Simulation summary

## C10H16O10Zn [No. 2]
r²SCAN+rVV10 results
NN H–O separation: 0.98 Å
NN H–C separation: 1.08 Å
NN C–O separation: 1.26 Å
NN Zn–O separation: 2.05 Å